Computed values

## Ag2Cl4Sn (space group I41/amd)
HSE06 results
computed E_gap: 2.89 eV

## ZnS (space group P3m1), +2.4% biaxial strain in the (0001) plane
HISS results
computed E_gap: 3.70 eV
expt.: unstrained ZnS (phase not stated): band gap = 3.6 eV (300 K)